DFT results

r²SCAN+U+rVV10 run on Li2MoBr6 in R-3 finished: valence-band effective DOS at 300 K = 1.8e+20 per cm³, spacing between the uppermost valence band and the next one of like spin = 0.16 eV, absolute VBM↑–VBM↓ separation = 0.24 eV
r2SCAN run on Pu(SeO3)2 in P21/c finished: valence-band effective DOS at 300 K = 5.3e+20 per cm³, spacing between the uppermost valence band and the next one of like spin = 0.00 eV, absolute VBM↑–VBM↓ separation = 0.43 eV
r²SCAN+U run on Cr2ReO6 in P42/mnm finished: valence-band effective DOS at 300 K = 2.3e+20 per cm³, spacing between the uppermost valence band and the next one of like spin = 0.00 eV, absolute VBM↑–VBM↓ separation = 1.49 eV
r²SCAN+U run on BaZnNiF7 in P21/c finished: valence-band effective DOS at 300 K = 3.5e+20 per cm³, spacing between the uppermost valence band and the next one of like spin = 0.00 eV, absolute VBM↑–VBM↓ separation = 0.13 eV
r²SCAN+U+rVV10 run on Cr3SeBr7 in P3m1 finished: valence-band effective DOS at 300 K = 3.2e+20 per cm³, spacing between the uppermost valence band and the next one of like spin = 0.00 eV, absolute VBM↑–VBM↓ separation = 0.15 eV
r²SCAN+rVV10 run on LiCa2NpSe4 in P2/m finished: valence-band effective DOS at 300 K = 4.5e+19 per cm³, spacing between the uppermost valence band and the next one of like spin = 0.03 eV, absolute VBM↑–VBM↓ separation = 1.29 eV
r²SCAN+U run on V3O5 in P-1 finished: valence-band effective DOS at 300 K = 1.7e+20 per cm³, spacing between the uppermost valence band and the next one of like spin = 0.01 eV
r2SCAN run on KGdP2O7·2H2O in P21/c finished: valence-band effective DOS at 300 K = 9e+20 per cm³, spacing between the uppermost valence band and the next one of like spin = 0.00 eV, absolute VBM↑–VBM↓ separation = 0.04 eV
r²SCAN+rVV10 run on Na2NbI6 in R-3 finished: valence-band effective DOS at 300 K = 6.8e+19 per cm³, spacing between the uppermost valence band and the next one of like spin = 0.96 eV, absolute VBM↑–VBM↓ separation = 0.86 eV
r²SCAN+rVV10 run on Ca(BC4N4)2·3H2O in P-1 finished: valence-band effective DOS at 300 K = 1.8e+21 per cm³, energy separation between the two highest valence bands = 0.01 eV
r²SCAN+U run on Co3Cr(PO4)4 in Pm finished: valence-band effective DOS at 300 K = 3.4e+20 per cm³, spacing between the uppermost valence band and the next one of like spin = 0.02 eV, absolute VBM↑–VBM↓ separation = 0.64 eV
r²SCAN+U run on Cs2UCl5F in Cm finished: valence-band effective DOS at 300 K = 8e+20 per cm³, spacing between the uppermost valence band and the next one of like spin = 0.09 eV, absolute VBM↑–VBM↓ separation = 1.81 eV
r2SCAN run on SrCuHg2F8 in P-1 finished: valence-band effective DOS at 300 K = 9.4e+20 per cm³, spacing between the uppermost valence band and the next one of like spin = 0.27 eV, absolute VBM↑–VBM↓ separation = 0.12 eV
r2SCAN run on K2YNb6Cl18 in R-3 finished: valence-band effective DOS at 300 K = 8.8e+20 per cm³, spacing between the uppermost valence band and the next one of like spin = 0.81 eV, absolute VBM↑–VBM↓ separation = 0.84 eV
r²SCAN+U run on V3O4F2 in P-1 finished: valence-band effective DOS at 300 K = 1.4e+20 per cm³, spacing between the uppermost valence band and the next one of like spin = 0.03 eV, absolute VBM↑–VBM↓ separation = 1.99 eV
r²SCAN+U+rVV10 run on TlCuVCl5 in C2/c finished: valence-band effective DOS at 300 K = 2e+20 per cm³, spacing between the uppermost valence band and the next one of like spin = 0.00 eV, absolute VBM↑–VBM↓ separation = 0.24 eV
r²SCAN+U run on Cs4Ni3O6 in P-1 finished: valence-band effective DOS at 300 K = 2.5e+20 per cm³, spacing between the uppermost valence band and the next one of like spin = 0.26 eV, absolute VBM↑–VBM↓ separation = 0.01 eV
r²SCAN+U run on Co3OF5 in Amm2 finished: valence-band effective DOS at 300 K = 6.1e+20 per cm³, spacing between the uppermost valence band and the next one of like spin = 0.05 eV, absolute VBM↑–VBM↓ separation = 0.17 eV
r²SCAN+rVV10 run on NaEuCl4 in P2/c finished: valence-band effective DOS at 300 K = 9.1e+19 per cm³, spacing between the uppermost valence band and the next one of like spin = 0.02 eV, absolute VBM↑–VBM↓ separation = 0.17 eV
r²SCAN+U run on CrZrTiO6 in P42nm finished: valence-band effective DOS at 300 K = 7.6e+19 per cm³, spacing between the uppermost valence band and the next one of like spin = 0.00 eV, absolute VBM↑–VBM↓ separation = 0.16 eV
r2SCAN run on Eu6Mg7H26 in C2/m finished: valence-band effective DOS at 300 K = 6.8e+20 per cm³, spacing between the uppermost valence band and the next one of like spin = 0.00 eV, absolute VBM↑–VBM↓ separation = 2.64 eV
r²SCAN+rVV10 run on C13H13Cl2CuN3OS in P-1 finished: valence-band effective DOS at 300 K = 7.7e+20 per cm³, spacing between the uppermost valence band and the next one of like spin = 0.07 eV, absolute VBM↑–VBM↓ separation = 0.01 eV
r2SCAN run on Y6PuO12 in R-3 finished: valence-band effective DOS at 300 K = 7.5e+20 per cm³, spacing between the uppermost valence band and the next one of like spin = 0.63 eV, absolute VBM↑–VBM↓ separation = 0.78 eV
r2SCAN run on MgIrF6 in R-3 finished: valence-band effective DOS at 300 K = 2.1e+21 per cm³, spacing between the uppermost valence band and the next one of like spin = 0.00 eV, absolute VBM↑–VBM↓ separation = 0.29 eV